Computed values

- orthorhombic AgMg2Pt [Pmmm, No. 47]: DFT-HSE06 density of states within about 0.2 eV of the Fermi level 0.237 states/eV per atom, mean Fermi velocity 10.84 10⁵ m/s
- Pt3In5Sn [C2/c], 119Sn Mössbauer spectrum: DFT-r2SCAN isomer shift against CaSnO3 or SnO2 (Sn) 1.76 mm/s, quadrupole splitting (Sn) 0.08 mm/s, field gradient Vzz (Sn) -0.92 ×10²¹ V/m², field gradient's asymmetry (Sn) 0.26
- monoclinic Cu3KTe2 [C2/m, No. 12], Zn_Cu, most favourable growth environment for this defect, position 4i, (x, y, z) = (0.09, 0, 0.41): r²SCAN with HSE06 band edges formation energy with Fermi level at valence band top (charge +1) 0.49 eV, formation energy with Fermi level at valence band top (charge 0) 1.22 eV, formation energy with Fermi level at valence band top (charge -1) 2.06 eV
- Ba2CaGa2O6 [I4/mmm]: r²SCAN+SOC valence spin splitting 0.00 meV, valence spin splitting coefficient α 0.00 eV Å, conduction spin splitting 0.00 meV, conduction spin splitting coefficient α 0.00 eV Å
- hexagonal Fe2Mg [P63/mmc, No. 194], (10-10) slab, d_slab = 8.3 Å: DFT-PBEsol surface energy 1.76 J/m2
- Heusler AlHfNi2 [Fm-3m, No. 225]: DFT-r2SCAN density 9.72 g/cm³, energy above competing phases 17 meV/atom, cohesive energy 5.45 eV/atom, states at Fermi level 0.67 per eV per atom
- Ra2SbI [R-3m]: r²SCAN+rVV10 field gradient Vzz (I) -3.86 ×10²¹ V/m², field gradient's asymmetry (I) 0.00, quadrupole coupling size (I) 64.3 MHz, highest NQR line (I) 19.3 MHz
- triclinic C2Ce5Cl9 [P-1, No. 2]: r²SCAN+U magnetisation 0.030 T